DFT results

gamma-copper(I) iodide [F-43m] by r2SCAN+rVV10 => unit cell volume 213.9 Å³, number of atoms in the cell 8
Ni2RhPt5 [Pbam] by r²SCAN => unit cell volume (16 atoms) 225.8 Å³
Cd2Zn2SeTe3 [Fmm2] by r²SCAN => unit cell volume 965.2 Å³, number of formula units Z 4, volume per atom 30.16 Å³
Sn2Zn2SSe3 [R3m] by MACE-MPA-0 (machine-learned potential) => unit cell volume (hexagonal axes) 681.7 Å³, number of formula units Z 3, volume per atom 28.41 Å³